Calculated properties

LiHo3Ge2O8F2 [C2/c], for T = 600 K by DFT-r2SCAN => cubic anharmonic force as a percentage of the harmonic force at classical thermal displacements 21, percentage share of four-phonon interactions in the scattering of heat-conducting phonons 15, percentage contribution of tunneling to thermal conductivity 39
Cs3GaSe3 [P2_1/c], for T = 300 K by r2SCAN+rVV10 => cubic anharmonic force as a percentage of the harmonic force at classical thermal displacements 25, percentage share of four-phonon interactions in the scattering of heat-conducting phonons 17, percentage contribution of tunneling to thermal conductivity 44
Sr3BiAs [Pmmn], at 300 K by r2SCAN+rVV10 => cubic anharmonic force as a percentage of the harmonic force at classical thermal displacements 19, percentage share of four-phonon interactions in the scattering of heat-conducting phonons 20, percentage contribution of tunneling to thermal conductivity 18
ZnCrP2O7 [P-1], for T = 300 K by r2SCAN+U => cubic anharmonic force as a percentage of the harmonic force at classical thermal displacements 13, percentage share of four-phonon interactions in the scattering of heat-conducting phonons 18, percentage contribution of tunneling to thermal conductivity 19
Hf5Si3 [P6_3/mcm], for T = 600 K by DFT-r2SCAN => cubic anharmonic force as a percentage of the harmonic force at classical thermal displacements 17, percentage share of four-phonon interactions in the scattering of heat-conducting phonons 13, percentage contribution of tunneling to thermal conductivity 1
Ca2MgF6 [P42/mnm], at 600 K by DFT-r2SCAN => cubic anharmonic force as a percentage of the harmonic force at classical thermal displacements 29, percentage share of four-phonon interactions in the scattering of heat-conducting phonons 21, percentage contribution of tunneling to thermal conductivity 32
InAlS2 [C2/m], at 300 K by r2SCAN+rVV10 => cubic anharmonic force as a percentage of the harmonic force at classical thermal displacements 19, percentage share of four-phonon interactions in the scattering of heat-conducting phonons 21, percentage contribution of tunneling to thermal conductivity 9
Mg2SnSiP4 [I-4], at 300 K by DFT-r2SCAN => cubic anharmonic force as a percentage of the harmonic force at classical thermal displacements 17, percentage share of four-phonon interactions in the scattering of heat-conducting phonons 6, percentage contribution of tunneling to thermal conductivity 1
Tb3Si2S8I [C2/c], for T = 300 K by DFT-r2SCAN => cubic anharmonic force as a percentage of the harmonic force at classical thermal displacements 16, percentage share of four-phonon interactions in the scattering of heat-conducting phonons 14, percentage contribution of tunneling to thermal conductivity 30
Si(SeO3)2 [P21/c], at 600 K by DFT-r2SCAN => cubic anharmonic force as a percentage of the harmonic force at classical thermal displacements 17, percentage share of four-phonon interactions in the scattering of heat-conducting phonons 9, percentage contribution of tunneling to thermal conductivity 9
Li2SrSiO4 [P3121], at 300 K by DFT-r2SCAN => cubic anharmonic force as a percentage of the harmonic force at classical thermal displacements 16, percentage share of four-phonon interactions in the scattering of heat-conducting phonons 4, percentage contribution of tunneling to thermal conductivity 11
Lu(SeO3)Cl [Pnma], for T = 600 K by DFT-r2SCAN => cubic anharmonic force as a percentage of the harmonic force at classical thermal displacements 22, percentage share of four-phonon interactions in the scattering of heat-conducting phonons 30, percentage contribution of tunneling to thermal conductivity 26